| formula | symmetry | system | theory | remark | result |
|---|---|---|---|---|---|
| Cs3RbPd2Te4 | C2, No. 5 | under 4 GPa pressure | DFT (r2SCAN) | - | frequency of the lowest Γ-point optical mode (negative values denote imaginary frequencies) 29.64 cm^-1 |
| NaLiTlCl3 | P21/m | - | r2SCAN+rVV10 | - | electron density-of-states effective mass 1.7 m0; conduction-band effective DOS at 300 K 5.7e+19 per cm³; CB1–CB2 separation 0.00 eV; hole mass 1.9 m0; hole DOS effective mass 2.6 m0; 300 K effective density of valence-band states N_V 1e+20 per cm³ |
| Zn7S6Se | R3m, No. 160 | - | PBEsol+D3(BJ) | - | hole conductivity effective mass (directional harmonic mean) 0.427 m0 |
| LaCeO2I2 | P4mm, No. 99 | - | r2SCAN+rVV10 | - | avg. Bader charge (La) 2.05 e; avg. Bader charge (Ce) 2.03 e; avg. Bader charge (O) -1.34 e; avg. Bader charge (I) -0.70 e |
| MgW4O12 | P-42m, No. 111 | - | r2SCAN+U | - | highest spin moment in any atom-centred sphere 0.23 μ_B |
| Pb4Nb2O9 | P6_3/m, No. 176 | - | DFT-PBEsol | - | hole conductivity effective mass (directional harmonic mean) 1.083 m0 |
| HoNi4Au | F-43m | - | DFT (r2SCAN) | - | Curie temperature excluding 4f moments 122 K; mean-field transition temperature T_MF without 4f moments 217 K; Curie-Weiss temperature Θ_CW (4f moments not included) 217 K; magnon energy bandwidth 519 meV |
| K2LiNp3S8 | P1, No. 1 | - | r2SCAN+rVV10 | - | magnetic moment 0.57 μB per atom |
| CdGa4Sb4Se | R3m, No. 160 | - | r2SCAN+rVV10 shifted to the HSE06 gap | - | n(E ⊥ c) at 589 nm 4.49; real part of the refractive index for E ∥ c at 589 nm 4.28 |
| SrCa2CuF8 | P-1, No. 2 | - | DFT (r2SCAN) | - | distance to the convex hull 57 meV atom⁻¹; cohesive energy 5.00 eV/atom; ρ 3.82 g cm⁻³ |
| Ba2Mg2Bi3 | C2/m, No. 12 | - | r2SCAN+rVV10 | - | distance to the convex hull 3 meV atom⁻¹; cohesive energy 3.13 eV/atom; ρ 6.30 g cm⁻³; ΔE_f with SOC -0.863 eV/atom |
| MgPdPtIn | F-43m, No. 216 | - | DFT (r2SCAN) | metallic, and in good metals electrons carry most of the heat | ratio of bulk modulus to shear modulus 4.66; longitudinal sound velocity 4.00 km s⁻¹; transverse speed of sound 1.64 km s⁻¹; average speed of sound 1.85 km s⁻¹; θ_D 216 K; κ_L,min 0.62 W/m-K |